{"compound": "CaNb2O6", "space_group": "Pbcn", "method": "DFT-r2SCAN", "Ca rms displacement from equilibrium along a, ⟨u_a²⟩^(1/2), at 298 K [Å]": 0.082, "Ca rms displacement from equilibrium along b, ⟨u_b²⟩^(1/2), at 298 K [Å]": 0.090, "√⟨u_c²⟩ of Ca at 298 K [Å]": 0.081, "Nb rms displacement from equilibrium along a, ⟨u_a²⟩^(1/2), at 298 K [Å]": 0.065, "Nb rms displacement from equilibrium along b, ⟨u_b²⟩^(1/2), at 298 K [Å]": 0.069, "√⟨u_c²⟩ of Nb at 298 K [Å]": 0.061}
{"compound": "Ga4MnSe8Zn", "space_group": "C2", "method": "r2SCAN+rVV10", "Ga rms displacement from equilibrium along a, ⟨u_a²⟩^(1/2), at 298 K [Å]": 0.108, "Ga rms displacement from equilibrium along b, ⟨u_b²⟩^(1/2), at 298 K [Å]": 0.101, "√⟨u_c²⟩ of Ga at 298 K [Å]": 0.106, "Se rms displacement from equilibrium along a, ⟨u_a²⟩^(1/2), at 298 K [Å]": 0.105, "Se rms displacement from equilibrium along b, ⟨u_b²⟩^(1/2), at 298 K [Å]": 0.104, "√⟨u_c²⟩ of Se at 298 K [Å]": 0.103}
{"compound": "MgZn2O3", "space_group": "Imm2", "method": "DFT-r2SCAN", "Mg rms displacement from equilibrium along a, ⟨u_a²⟩^(1/2), at 298 K [Å]": 0.079, "Mg rms displacement from equilibrium along b, ⟨u_b²⟩^(1/2), at 298 K [Å]": 0.080, "√⟨u_c²⟩ of Mg at 298 K [Å]": 0.083, "Zn rms displacement from equilibrium along a, ⟨u_a²⟩^(1/2), at 298 K [Å]": 0.086, "Zn rms displacement from equilibrium along b, ⟨u_b²⟩^(1/2), at 298 K [Å]": 0.083, "√⟨u_c²⟩ of Zn at 298 K [Å]": 0.085}
{"compound": "Ag3Bi2CsK2", "space_group": "R-3m", "method": "r2SCAN+rVV10", "√⟨u_c²⟩ of Bi at 298 K [Å]": 0.119, "u_rms of Bi perpendicular to c at 298 K [Å]": 0.139}
{"compound": "LaZn5", "space_group": "P6/mmm", "method": "DFT-r2SCAN", "√⟨u_c²⟩ of La at 298 K [Å]": 0.086, "u_rms of La perpendicular to c at 298 K [Å]": 0.091, "√⟨u_c²⟩ of Zn at 298 K [Å]": 0.089, "u_rms of Zn perpendicular to c at 298 K [Å]": 0.107}
{"compound": "MgPPt5", "space_group": "P4/mmm", "method": "DFT-r2SCAN", "√⟨u_c²⟩ of Mg at 298 K [Å]": 0.081, "u_rms of Mg perpendicular to c at 298 K [Å]": 0.082, "√⟨u_c²⟩ of Pt at 298 K [Å]": 0.066, "u_rms of Pt perpendicular to c at 298 K [Å]": 0.068, "√⟨u_c²⟩ of P at 298 K [Å]": 0.070, "u_rms of P perpendicular to c at 298 K [Å]": 0.069}
{"compound": "CuCoAlO4", "space_group": "P4122", "method": "r2SCAN+U", "√⟨u_c²⟩ of Cu at 298 K [Å]": 0.058, "u_rms of Cu perpendicular to c at 298 K [Å]": 0.057, "√⟨u_c²⟩ of Co at 298 K [Å]": 0.066, "u_rms of Co perpendicular to c at 298 K [Å]": 0.064, "√⟨u_c²⟩ of Al at 298 K [Å]": 0.060, "u_rms of Al perpendicular to c at 298 K [Å]": 0.060}
{"compound": "Co3La4MnO12", "space_group": "P-1", "method": "r2SCAN+U", "La rms displacement from equilibrium along a, ⟨u_a²⟩^(1/2), at 298 K [Å]": 0.071, "La rms displacement from equilibrium along b, ⟨u_b²⟩^(1/2), at 298 K [Å]": 0.075, "√⟨u_c²⟩ of La at 298 K [Å]": 0.072, "Co rms displacement from equilibrium along a, ⟨u_a²⟩^(1/2), at 298 K [Å]": 0.058, "Co rms displacement from equilibrium along b, ⟨u_b²⟩^(1/2), at 298 K [Å]": 0.059, "√⟨u_c²⟩ of Co at 298 K [Å]": 0.060}
{"compound": "BaTe4Y2", "space_group": "Cmcm", "method": "r2SCAN+rVV10", "Te rms displacement from equilibrium along a, ⟨u_a²⟩^(1/2), at 298 K [Å]": 0.103, "Te rms displacement from equilibrium along b, ⟨u_b²⟩^(1/2), at 298 K [Å]": 0.117, "√⟨u_c²⟩ of Te at 298 K [Å]": 0.126}
{"compound": "Mg3(BO3)F3", "space_group": "P63/m", "method": "DFT-r2SCAN", "√⟨u_c²⟩ of Mg at 298 K [Å]": 0.072, "u_rms of Mg perpendicular to c at 298 K [Å]": 0.073, "√⟨u_c²⟩ of B at 298 K [Å]": 0.070, "u_rms of B perpendicular to c at 298 K [Å]": 0.063, "√⟨u_c²⟩ of O at 298 K [Å]": 0.083, "u_rms of O perpendicular to c at 298 K [Å]": 0.067}
{"compound": "MgRuSn4", "space_group": "I4/mcm", "method": "DFT-r2SCAN", "√⟨u_c²⟩ of Mg at 298 K [Å]": 0.087, "u_rms of Mg perpendicular to c at 298 K [Å]": 0.107, "√⟨u_c²⟩ of Ru at 298 K [Å]": 0.075, "u_rms of Ru perpendicular to c at 298 K [Å]": 0.067, "√⟨u_c²⟩ of Sn at 298 K [Å]": 0.087, "u_rms of Sn perpendicular to c at 298 K [Å]": 0.082}
{"compound": "ordered MgSn0.5Si0.5P2", "space_group": "I-4", "method": "DFT-r2SCAN", "√⟨u_c²⟩ of P at 298 K [Å]": 0.096, "u_rms of P perpendicular to c at 298 K [Å]": 0.091}
{"compound": "BaC2Ni", "space_group": "Amm2", "method": "DFT-r2SCAN", "Ba rms displacement from equilibrium along a, ⟨u_a²⟩^(1/2), at 298 K [Å]": 0.083, "Ba rms displacement from equilibrium along b, ⟨u_b²⟩^(1/2), at 298 K [Å]": 0.085, "√⟨u_c²⟩ of Ba at 298 K [Å]": 0.084, "Ni rms displacement from equilibrium along a, ⟨u_a²⟩^(1/2), at 298 K [Å]": 0.083, "Ni rms displacement from equilibrium along b, ⟨u_b²⟩^(1/2), at 298 K [Å]": 0.069, "√⟨u_c²⟩ of Ni at 298 K [Å]": 0.070}
{"compound": "Al2Ca5N8Si2", "space_group": "Pbcn", "method": "DFT-r2SCAN", "Si rms displacement from equilibrium along a, ⟨u_a²⟩^(1/2), at 298 K [Å]": 0.057, "Si rms displacement from equilibrium along b, ⟨u_b²⟩^(1/2), at 298 K [Å]": 0.059, "√⟨u_c²⟩ of Si at 298 K [Å]": 0.054, "N rms displacement from equilibrium along a, ⟨u_a²⟩^(1/2), at 298 K [Å]": 0.076, "N rms displacement from equilibrium along b, ⟨u_b²⟩^(1/2), at 298 K [Å]": 0.075, "√⟨u_c²⟩ of N at 298 K [Å]": 0.074}
{"compound": "HoPS", "space_group": "Pnma", "method": "DFT-r2SCAN", "Ho rms displacement from equilibrium along a, ⟨u_a²⟩^(1/2), at 298 K [Å]": 0.069, "Ho rms displacement from equilibrium along b, ⟨u_b²⟩^(1/2), at 298 K [Å]": 0.068, "√⟨u_c²⟩ of Ho at 298 K [Å]": 0.079, "P rms displacement from equilibrium along a, ⟨u_a²⟩^(1/2), at 298 K [Å]": 0.084, "P rms displacement from equilibrium along b, ⟨u_b²⟩^(1/2), at 298 K [Å]": 0.080, "√⟨u_c²⟩ of P at 298 K [Å]": 0.080}
{"compound": "Al2O7Si2", "space_group": "C2/c", "method": "DFT-r2SCAN", "O rms displacement from equilibrium along a, ⟨u_a²⟩^(1/2), at 298 K [Å]": 0.078, "O rms displacement from equilibrium along b, ⟨u_b²⟩^(1/2), at 298 K [Å]": 0.074, "√⟨u_c²⟩ of O at 298 K [Å]": 0.074}